When ZnPt₂Hf [I4/mmm] is calculated with DFT (r2SCAN), the quadrupole coupling size (Zn) is 1.69 MHz and the highest NQR line (Zn) is 0.507 MHz.
When C₁₂H₈CoN₂O₆ [C2/c] is calculated with r2SCAN+rVV10, the quadrupole coupling size (Co) is 106 MHz and the highest NQR line (Co) is 22.6 MHz.
When Al₂Cu₄TiHf [P4/mmm] is calculated with DFT (r2SCAN), the quadrupole coupling size (Ti) is 4.11 MHz, the highest NQR line (Ti) is 0.880 MHz, the field gradient Vzz (Cu) is 0.48 ×10²¹ V/m², the field gradient's asymmetry (Cu) is 0.78, the quadrupole coupling size (Cu) is 2.57 MHz and the highest NQR line (Cu) is 1.41 MHz.
We ran r2SCAN+rVV10 on NpZnKS₃ [Cmcm] and found that its quadrupole coupling size (Zn) is 14.4 MHz and its highest NQR line (Zn) is 4.27 MHz.